Computed values

At the HSE06 level, CdHgZn2S4 [P-42m] (+5.4% shear strain between [110] and [001]) shows a calculated smallest direct gap of 1.928 eV, an energy relative to the unstrained cell of 7.238 meV/atom and a shear stress of 1.896 GPa.